DFT results

SevenNet-l3i5 (machine-learned potential) gives a P atom occupying a C lattice site (P_C) in MgTi₂C [R3m, no. 160] (site fraction 1/7) a substitution energy of 0.01 eV. HSE predicts that O substituting for N (next to 3 Ta and 3 V) in TaNbV2N4 [P-6m2] (1 in 16) has a substitution energy of -1.20 eV. GGA-PBEsol predicts that As substituting for Si in V3Mn4Si [R-3m] (1 in 4) has a substitution energy of 0.85 eV. r²SCAN gives Pb substituting for Ge in Cr3Ge [Pm-3n] (1 in 8) a substitution energy of 3.44 eV.